Calculated properties

compound & space group & case & functional & result & measured \\
\hline
SrCaPb & Pnma & element: Sr & r²SCAN, harmonic, at constant volume & harmonic heat capacity at 298 K by r2SCAN 72.9 J/(mol K) & - \\
SnSi5 & I-4m2 & - & PET-OMAD-S (machine-learned potential) & lowest optical phonon at the zone centre (negative if imaginary) 75.59 cm⁻¹; mean linear thermal expansion coefficient at 300 K 2.185 10⁻⁶/K; mean Grüneisen parameter at 300 K 0.316; heat capacity at constant pressure at 300 K 126.24 J/(mol K); entropy at 298.15 K 146.46 J/(mol K) & - \\
β-MnO2 & P42/mnm & - & a learned potential, quasi-harmonic to first order, at constant pressure, on a structure that the potential relaxed and DFT didn't & heat capacity at constant pressure at 300 K by a learned potential 52.8 J/(mol K) & heat capacity 54.14 J/(mol K) (pyrolusite, 298 K) \\
ilmenite LiNbO3 & - & - & PET-OMAD-S (machine-learned potential) & mean linear thermal expansion coefficient at 300 K 21.03 10⁻⁶/K; thermal expansion coefficient across the c axis at 300 K 11.29 10⁻⁶/K; thermal expansion coefficient along the c axis at 300 K 40.51 10⁻⁶/K; mean Grüneisen parameter at 300 K 1.663; heat capacity at constant pressure at 300 K 99.00 J/(mol K); entropy at 298.15 K 94.80 J/(mol K) & LiNbO3 (R3c): linear thermal expansion coefficient 11.1 10⁻⁶/K (polycrystal, 293 K), linear thermal expansion coefficient 15.7 10⁻⁶/K (in the basal plane, 300 K), linear thermal expansion coefficient 7.6 10⁻⁶/K (single crystal, along c, 298 K); LiNbO3 (hexagonal, R3c): heat capacity 93 J/(mol K) (single crystal), standard entropy 85.4 J/(mol K) (298 K) \\
ZrNi2Si2 & Fmmm & - & PBEsol & mean linear thermal expansion coefficient at 300 K 8.408 10⁻⁶/K; mean Grüneisen parameter at 300 K 1.705; heat capacity at constant pressure at 300 K 111.50 J/(mol K); entropy at 298.15 K 122.25 J/(mol K) & - \\
B2 PdBe & Pm-3m & - & PET-OMAD-S (machine-learned potential) & mean linear thermal expansion coefficient at 300 K 11.77 10⁻⁶/K; mean Grüneisen parameter at 300 K 1.912; heat capacity at constant pressure at 300 K 43.40 J/(mol K); entropy at 298.15 K 48.40 J/(mol K) & - \\
Al2Cu & P-3m1 & - & PBEsol & lowest optical phonon at the zone centre (negative if imaginary) 159.7 cm⁻¹; mean linear thermal expansion coefficient at 300 K 17.00 10⁻⁶/K; thermal expansion coefficient across the c axis at 300 K 20.31 10⁻⁶/K; thermal expansion coefficient along the c axis at 300 K 10.39 10⁻⁶/K; mean Grüneisen parameter at 300 K 1.960; heat capacity at constant pressure at 300 K 70.92 J/(mol K) & Al2Cu (I4/mcm): linear thermal expansion coefficient 16.1 10⁻⁶/K, heat capacity 73.56 J/(mol K) (290 to 373 K, mean over 17-100 C) \\
MoNi3Al4 & Im-3m & - & a learned potential, quasi-harmonic to first order, at constant pressure, on a structure that the potential relaxed and DFT didn't & heat capacity at constant pressure at 300 K by a learned potential 180.8 J/(mol K) & - \\